Calculated properties

compound & symmetry & functional & result \\
\hline
Sc5Ni4Zn & P4/mmm & MACE-MPA-0 (machine-learned potential) & unit cell volume (Z = 1) 164.9 Å³ \\
PtPdV6Si3Ge & Pm & DFT (PBEsol) & unit cell volume 160.0 Å³; number of formula units Z 1; volume per atom 13.33 Å³ \\